DFT results

With DFT (r2SCAN), we obtain for RbFeUS3 [Cmcm] a unit cell volume of 609.1 Å³, a number of formula units Z of 4 and a volume per atom of 25.38 Å³. Calculations on Ta2MnIn [P4/mmm] with DFT (r2SCAN) yield a unit-cell volume (4 atoms) of 67.84 Å³. Calculations on CuPt-ordered GaAs0.5P0.5 with PET-OMat-S (machine-learned potential) yield a unit cell volume (hexagonal axes, 12 atoms) of 267.6 Å³ and a volume per atom of 22.30 Å³. With PET-OMAD-S (machine-learned potential), we obtain for Pt3Pb7 [Im-3m] a cell volume V of 995.1 Å³ and a number of formula units Z of 4. With PET-OMAD-S (machine-learned potential), we obtain for Al2PN [P-4m2] a volume of the conventional unit cell (Z = 1) of 59.10 Å³. Calculations on CdGe2As2 [R-3m] with r2SCAN+rVV10 yield a conventional cell volume (hexagonal axes, Z = 3) of 310.6 Å³. Calculations on In2Sc2Ni [Fmmm] with HSE12s (remark: doubtful: the k-mesh, or the interpolation on it, may be too coarse) yield a volume of the unit cell (20 atoms) of 410.6 Å³. With SevenNet-l3i5 (machine-learned potential), we obtain for ordered MgGe0.5Si0.5O3 [R3] a cell volume (hexagonal axes) of 286.4 Å³, a number of atoms in the cell of 30 and a volume per atom of 9.546 Å³. With DFT (r2SCAN), we obtain for 2H-silver a conventional cell volume (2 atoms) of 34.59 Å³ and a volume per atom of 17.29 Å³. Calculations on NiAs-type titanium monoantimonide with r2SCAN+rVV10 yield a cell volume (Z = 2) of 87.24 Å³ and a volume per atom of 21.81 Å³. With hybrid DFT (HSE06), we obtain for Sc3InBi2O4 [Amm2] a volume of the unit cell of 356.0 Å³ and a number of formula units Z of 2. With r2SCAN+U, we obtain for CaNiO2 [R-3m] a cell volume V (hexagonal axes, 12 atoms) of 133.6 Å³. Calculations on Ba2Ir2Al [C2/c] with DFT-PBE yield a unit cell volume (Z = 4) of 507.8 Å³ and a volume per atom of 25.39 Å³. Calculations on Mn3Co2IrSi6 [C2/m] with MACE-MPA-0 (machine-learned potential) yield a conventional cell volume of 261.7 Å³ and a number of atoms in the cell of 24. With SevenNet-l3i5+D3(BJ) (machine-learned potential), we obtain for In2Br5Cl [P1] a unit-cell volume of 246.6 Å³, a number of formula units Z of 1 and a volume per atom of 30.82 Å³. Calculations on RaCeN2 [R-3m] with DFT (r2SCAN) yield a conventional cell volume (hexagonal axes) of 234.2 Å³ and a number of formula units Z of 3. Calculations on Pd3PtS4 [Fmmm] with MACE-MPA-0 (machine-learned potential) yield a unit-cell volume (Z = 4) of 616.9 Å³. With DFT-PBEsol, we obtain for Ge2Si [P3m1] a volume of the unit cell (Z = 2) of 131.6 Å³. With DFT-PBEsol, we obtain for rock-salt lead selenide [Fm-3m] a conventional cell volume of 226.8 Å³ and a number of formula units Z of 4. Calculations on TiCo4Al3 [I4/mmm] with SOGGA yield a volume of the unit cell of 184.6 Å³ and a number of atoms in the cell of 16. Calculations on Hf3Co4Zn [R-3m] with DFT (r2SCAN) yield a volume of the conventional unit cell (hexagonal axes, Z = 3) of 350.9 Å³. Calculations on Nb2VIr [Ama2] with r2SCAN+SOC yield a volume of the conventional unit cell of 254.8 Å³ and a number of atoms in the cell of 16. With BEEF-vdW, we obtain for ScSb2S4Br [C2/m] a unit cell volume (Z = 2) of 413.6 Å³ and a volume per atom of 25.85 Å³. With optPBE-vdW, we obtain for SrLiP [P63/mmc] a cell volume of 134.2 Å³ and a number of atoms in the cell of 6. Calculations on Ag3Sn [P63/mmc] with DFT-PBEsol yield a unit cell volume (Z = 2) of 145.5 Å³. Calculations on Li2Nb4O11 [C2/m] with r2SCAN+rVV10 yield a unit cell volume of 445.4 Å³ and a number of atoms in the cell of 34. With DFT-PBEsol, we obtain for Ta5Pt [C2/m] a unit cell volume (12 atoms) of 205.8 Å³. Calculations on CsLiHgF6 [P312] with PET-MAD-S 1.6 (machine-learned potential) yield a unit cell volume (Z = 1) of 167.5 Å³ and a volume per atom of 18.61 Å³. Calculations on InWO3F3 [R3] with r2SCAN+rVV10 yield a cell volume (hexagonal axes) of 328.1 Å³ and a number of atoms in the cell of 24. With PBE+D3(BJ), we obtain for zirconium tetrachloride [P2/c] (remark: doubtful) a volume of the conventional unit cell of 272.4 Å³ and a number of formula units Z of 2. Calculations on LaYAg2 [Fm-3m] with DFT-PBEsol yield a cell volume V (Z = 4) of 397.6 Å³ and a volume per atom of 24.85 Å³. Calculations on LuAl2 [P6/mmm] with DFT-PBEsol yield a unit-cell volume of 57.41 Å³, a number of atoms in the cell of 3 and a volume per atom of 19.14 Å³.